First-principles data

Q: What does BLYP give for YPd2Al (P63/mmc)?
A: The cell volume V is 159.1 Å³ and the number of atoms in the cell is 8.

Q: What does r2SCAN+rVV10 give for α-gallium(III) arsenate?
A: The cell volume V (18 atoms) is 239.6 Å³ and the volume per atom is 13.31 Å³.

Q: What does r2SCAN give for B1 baria?
A: The cell volume V (Z = 4) is 170.4 Å³.

Q: What does r2SCAN give for Ta2Co2SiGe (Pm)?
A: The cell volume V is 84.91 Å³, the number of formula units Z is 1 and the volume per atom is 14.15 Å³.